Simulation summary

Formula, Symmetry, Case, Method, Remark, Result
rhombohedral diindium selenide (In2Se), R-3m, -, PET-MAD-S 1.6 (machine-learned potential), -, lowest optical phonon at the zone centre (negative if imaginary) 49.43 cm⁻¹
triclinic Cu4In2Al2S6TeSe, P1, at 2 GPa, r²SCAN0, -, calculated smallest direct gap 2.875 eV
orthorhombic Li2MgCl4, Imma, -, r²SCAN+rVV10, -, energy of formation -2.17 eV/atom
orthorhombic CdBeS2, Pna2_1, -, r²SCAN+rVV10, -, density 4.07 g/cm³; energy above competing phases 24 meV/atom; cohesive energy 3.82 eV/atom
monoclinic Ta2Se, C2/m, -, DFT (r2SCAN), -, interband ε2 (0.5 eV) 78; interband ε2 (0.75 eV) 52; interband ε2 (1 eV) 36; interband ε2 (1.25 eV) 32; interband ε2 (1.5 eV) 26; interband ε2 (2 eV) 20
(010)-oriented orthorhombic FrPbBi surface, Imm2, 14.3 Å slab, DFT (r2SCAN), -, surface ionization energy 3.51 eV
cubic AgNiP, F-43m, -, DFT-PBEsol, -, lowest optical phonon at the zone centre (negative if imaginary) 153.9 cm⁻¹
monoclinic bismuth indate (BiInO3), C2/c, -, DFT (r2SCAN), -, nearest neighbours (In–O) 2.13 Å; nearest neighbours (Bi–O) 2.16 Å
MoTeO6, R-3, -, r²SCAN+U, -, shear modulus 105 GPa; Young's modulus 218 GPa
diamond cubic elemental silicon, -, "As interstitial (As_{i}), in the growth environment that most promotes this defect", r²SCAN with HSE06 band edges, -, formation energy with Fermi level in mid gap 4.06 eV
trigonal Nb2CSe2, P-3m1, "neutral C self-interstitial (C_{i}), 35 atoms per supercell", hybrid DFT (HSE06), -, density of states within about 0.4 eV of the Fermi level 0.222 states/eV per atom
non-crystalline Ta–O (28.6 at.% Ta and 71.4 at.% O), -, "Gd-for-Ta substitution (Gd_{Ta}), site-averaged", hybrid DFT (HSE06), this method missed its lab check; a learned potential made the glass; only 1 of 6 sites gave a value, vertical level above valence band (charge -1 to 0) 0.00 eV; vertical level below conduction band (charge -1 to 0) 4.88 eV
monoclinic Li4HfIrO6, C2, -, DFT (r2SCAN), -, energy of formation -2.24 eV/atom
orthorhombic stannous telluride (SnTe), Pnma, for T = 300 K, r²SCAN+rVV10, -, median speed (heat carriers along the worst direction) 0.95 km/s; median lifetime (heat carriers along the worst direction) 11 ps
monoclinic MgFeVMoO8, P2/m, "temperature: 300, grain: 50", "Boltzmann equation in PET-OMat, on a structure that the potential relaxed and DFT didn't", -, "mean lattice thermal conductivity at 300 K by the Boltzmann equation in a learned potential 5.57 W/(m K); lattice thermal conductivity in its best direction at 300 K by the Boltzmann equation in a learned potential 6.76 W/(m K); lattice thermal conductivity in its worst direction at 300 K by the Boltzmann equation in a learned potential 4.39 W/(m K); ratio of the best direction's lattice thermal conductivity to the worst's at 300 K by the Boltzmann equation in a learned potential 1.54; mean lattice thermal conductivity with one isotope of each element at 300 K by the Boltzmann equation in a learned potential 5.63 W/(m K); mean width of the phonons, as a share of their frequency, at 300 K by the Boltzmann equation in a learned potential 1.87 %"
orthorhombic Ca2CoRhSn4, Amm2, -, DFT (r2SCAN), -, "sizes of spin moments (with spin-orbit coupling, Co) 0.73 μB"
orthorhombic CaY2Cu2AgIn3, Amm2, -, DFT (r2SCAN), -, plasma frequency 3.84 eV; rms Fermi velocity 4.79 ×10⁵ m/s; resistivity times mean free path 17.5 ×10⁻¹⁶ Ω m²; lowest plasma frequency 2.96 eV; highest plasma frequency 5.12 eV; resistivity times mean free path along best axis 10.3 ×10⁻¹⁶ Ω m²
Si5C, P3m1, "+1.6% biaxial strain in the (0001) plane, other dimensions held", DFT (r2SCAN), without LO-TO splitting, top optical phonon 728 cm-1
orthorhombic Li2CdSiO4, Pmn2_1, for T = 600 K, DFT (r2SCAN), -, lattice thermal conductivity within one 100 nm grain (a) 3.2 W/(m K); lattice thermal conductivity within one 100 nm grain (b) 1.7 W/(m K); lattice thermal conductivity within one 100 nm grain (c) 2.4 W/(m K)
tetragonal manganous fluoride (MnF2), P4/nbm, -, B3LYP, -, net moment 0.00 μB/atom
monoclinic SnPtS2Te2, P2/m, -, rev-vdW-DF2, -, lattice constant a 5.749 Å; lattice constant b 3.931 Å; lattice constant c 6.668 Å; density 7.009 g/cm³; mean distance to the nearest neighbour 2.558 Å; β of the conventional cell 95.52 °
tetragonal BaCa2SbP, P4mm, for T = 600 K, r²SCAN+rVV10, -, frequency below which heat is carried (50%) 39 cm-1; frequency below which heat is carried (90%) 241 cm-1
orthorhombic Ga3AlP3N, Amm2, -, r²SCAN+D3(BJ), -, volume 17.4 Å³/atom
Fe2NiB, Pnma, "j: 0.4, double counting: fixed, bands: pbesol, kelvin: 600", PBEsol+DMFT at 600 K with J = 0.4 eV and a fixed double counting, -, "magnetic ions' share of the states at the poorer edge of the gap by DMFT, taken as 0 if there is no gap or a wide band sets it 0.00 %"